Simulation summary

formula  symmetry  functional  result
Ti2Ir2ZnSn2  #160  r2SCAN  conventional cell volume (hexagonal axes) 365.2 Å³; number of formula units Z 3; volume per atom 17.39 Å³
NaNb3O4  #115  r2SCAN  volume of the unit cell (8 atoms) 88.08 Å³
Ca2CuO3  #71  HSE06  volume of the conventional unit cell 149.9 Å³; number of atoms in the cell 12; volume per atom 12.49 Å³
HfTa3Si4  #6  PET-MAD-S 1.6 (machine-learned potential)  volume of the conventional unit cell (Z = 1) 123.3 Å³
InSbO4  #18  r2SCANh  unit cell volume 142.6 Å³; number of formula units Z 2
CuAlSeS  #24  r2SCAN  cell volume 318.7 Å³; number of formula units Z 4
TaO(AsO4)  C2  r2SCAN  unit cell volume (Z = 2) 173.7 Å³
NaBaAgGeS4  #82  r2SCAN  cell volume 390.7 Å³; number of formula units Z 2
HfTaCoSi2  #119  PBEsol  unit cell volume (Z = 2) 152.6 Å³
cubic Ag2O  -  PBEsol  unit cell volume 104.8 Å³; number of atoms in the cell 6
MgZnGe2O6  R3  MACE-MPA-0+D3(BJ) (machine-learned potential)  volume of the unit cell (hexagonal axes) 299.6 Å³; number of formula units Z 3; volume per atom 9.987 Å³
AgCuZnSiTe4  #82  r2SCAN+D4  cell volume (Z = 2) 445.2 Å³